DFT results

PBEsol+DMFT predicts that a slab model of the (100) surface of RhIr2Fe (film thickness ca. 8 Å, Miller indices {110} in the underlying tetragonal lattice, Ru substitution at the outermost Fe positions) has a Sommerfeld constant of 28.612 mJ/(mol K²).

PBEsol+DMFT predicts that Ga2CoFeV2Mo2 (P-4m2, no. 115) has a Sommerfeld constant of 54.352 mJ/(mol K²).